First-principles data

r2SCAN meta-GGA run on Sc₆Ni₅Ir (space group Cmmm, #65) finished: Bader volume averaged over Sc sites = 10.6 Å3, Bader volume averaged over Ni sites = 19.9 Å3, Bader volume averaged over Ir sites = 26.4 Å3